AlIr<sub>2</sub>O<sub>6</sub> [P321, No. 150] by r²SCAN (remark: the magnetic order is undecided) -> max. atomic moment 0.33 Bohr magnetons, magnetization 0.21 T, abs(P(E<sub>F</sub>)) 45 %, energy advantage of parallel spin alignment over the best alternative arrangement 0.0 meV per magnetic atom
Ca2CuNi2V3O12 [Iba2] by r²SCAN+U (remark: the magnetic order is undecided) -> max. atomic moment 1.69 Bohr magnetons, magnetization 0.00 T, energy advantage of parallel spin alignment over the best alternative arrangement -1 meV per magnetic atom
NiAs-type SbTi by r²SCAN (remark: the magnetic order is undecided) -> max. atomic moment 0.32 Bohr magnetons, magnetization 0.00 T, abs(P(E<sub>F</sub>)) 0.00 %, energy advantage of parallel spin alignment over the best alternative arrangement -2 meV per magnetic atom
Co<sub>5</sub>Ti<sub>3</sub> [Im-3m, No. 229] by r²SCAN -> max. atomic moment 1.90 Bohr magnetons, magnetization 0.57 T, abs(P(E<sub>F</sub>)) 63 %, energy advantage of parallel spin alignment over the best alternative arrangement 27 meV per magnetic atom